Simulation summary

UI2Cl (Cmcm, #63)
functional: r²SCAN+rVV10
magnitude of the Cl quadrupole coupling constant: 9.87 MHz
highest-frequency Cl NQR line: 4.99 MHz

crystalline Ti on amorphous HfSiO4 with 4.5 O/nm² between them
functional: r²SCAN
remark: a learned potential made the glass
metal work function after separation from the dielectric: 4.034 eV
unrelaxed work of adhesion: 2.604 J/m2